DFT results

When Cr₂SiMoC₄ (#156) is calculated with r²SCAN, the frequency of the lowest Γ-point optical mode (negative values denote imaginary frequencies) is 80.77 cm-1.